First-principles data

Q: What does r2SCAN+SOC give for a neutral missing Ga atom (site 3 of 3) in strontium zinc gallium germanide (Sr2ZnGa4Ge3) in P-4m2 (30-atom cell, from the pure elements) (remark: doubtful: it includes the strain energy of another functional's geometry)?
A: The defect formation energy is 0.81 eV.